Calculated properties

When ZrTa2TiSi4 (space group Pmmm) is calculated with GGA-PBEsol, the volume of the unit cell is 124.8 Å³, the number of formula units Z is 1 and the volume per atom is 15.60 Å³.
When MgCuF6 (space group C2/m) is calculated with GGA-PBEsol, the volume of the unit cell is 212.8 Å³ and the number of atoms in the cell is 16.